Computed values

With r2SCAN meta-GGA, we obtain for monoclinic ordered CdSe$_{0.5}$S$_{0.25}$Te$_{0.25}$ (Cm) a cell volume (16 atoms) of 472.1 Å³.
With r2SCAN meta-GGA, we obtain for orthorhombic NpCoPt (Imma) a conventional cell volume of 208.9 Å³ and a number of atoms in the cell of 12.
With r2SCAN meta-GGA, we obtain for rhombohedral NaLa$_6$O$_9$ (R$\bar{3}$m) a unit cell volume (hexagonal axes, Z = 3) of 857.8 Å³.
With r2SCAN meta-GGA, we obtain for cubic Co$_{16}$GeSi$_{15}$ (Fm$\bar{3}$m) a cell volume V of 1362 Å³, a number of formula units Z of 4 and a volume per atom of 10.64 Å³.
With GFN1-xTB (tight binding), we obtain for karrooite (MgTi2O5) (Cmcm) a cell volume of 318.3 Å³ and a number of formula units Z of 4.
With r2SCAN+rVV10, we obtain for monoclinic Rh$_2$SbTe$_2$ (C2/m) a conventional cell volume of 437.8 Å³, a number of atoms in the cell of 20 and a volume per atom of 21.89 Å³.
With r2SCAN meta-GGA, we obtain for Sc4W2In3C3 (C2/c) a unit cell volume (48 atoms) of 795.4 Å³.
Calculations on orthorhombic Si$_2$Ge$_3$C (Imm2) with DFT-LDA yield a cell volume of 206.0 Å³ and a number of atoms in the cell of 12.
Calculations on tetragonal La$_2$FeRuSi$_2$ (P$\bar{4}$m2) with r2SCAN meta-GGA yield a cell volume V of 125.1 Å³, a number of formula units Z of 1 and a volume per atom of 20.85 Å³.
Calculations on monoclinic K$_3$Sc$_2$PaS$_6$ (C2/m) with r2SCAN meta-GGA yield a unit cell volume of 582.2 Å³ and a number of atoms in the cell of 24.
With DFT (PBEsol), we obtain for BeZn2S3 (Imm2) a cell volume V (Z = 2) of 208.6 Å³ and a volume per atom of 17.38 Å³.
With r2SCAN meta-GGA, we obtain for tetragonal Ca$_2$MgPd$_3$As$_4$ (P$\bar{4}$m2) a volume of the conventional unit cell of 195.9 Å³, a number of atoms in the cell of 10 and a volume per atom of 19.59 Å³.
With r2SCAN meta-GGA, we obtain for Ba6Gd2Mo3O18 (R-3) a unit cell volume (hexagonal axes) of 1302 Å³ and a number of formula units Z of 3.
With DFT-LDA, we obtain for MgCd2S3 (I-4m2) a unit cell volume (Z = 2) of 277.2 Å³.
Calculations on Heusler Ni$_2$MnSb (Fm$\bar{3}$m) with DFT (PBEsol) yield a volume of the unit cell (16 atoms) of 212.3 Å³.
Calculations on tetragonal Cd$_2$Cu (I4/mmm) with SevenNet-l3i5 (machine-learned potential) (remark: doubtful: it relaxed to a cell whose proportions differ from the given one's by over 8%) yield a unit-cell volume of 109.2 Å³, a number of formula units Z of 2 and a volume per atom of 18.20 Å³.
With DFT (PBEsol), we obtain for hexagonal CdAuSb (P6$_3$mc) a unit-cell volume of 138.6 Å³ and a number of formula units Z of 2.
Calculations on ZrHf7Si8 (Pmmm) with r2SCAN meta-GGA yield a cell volume V (16 atoms) of 281.8 Å³.
Calculations on hexagonal YRh$_2$Zn$_3$ (P6/mmm) with HSE06 hybrid DFT yield a unit cell volume of 100.5 Å³ and a number of formula units Z of 1.
With r2SCAN meta-GGA, we obtain for orthorhombic SrNb$_2$ (Cmcm) a volume of the conventional unit cell (Z = 52) of 4839 Å³.
With r2SCAN meta-GGA, we obtain for DySiO (R-3m) a unit cell volume (hexagonal axes, Z = 6) of 308.3 Å³.
With DFT (PBEsol), we obtain for CdMgTe2 (P3m1) a cell volume V (4 atoms) of 135.3 Å³.
Calculations on triclinic CaZn(SeCN)$_4$ (P$\bar{1}$) with r2SCAN meta-GGA yield a cell volume (14 atoms) of 300.0 Å³.
With MACE-MPA-0 (machine-learned potential), we obtain for rhombohedral AgPt$_7$ (R$\bar{3}$m) a volume of the unit cell (hexagonal axes) of 381.5 Å³ and a number of formula units Z of 3.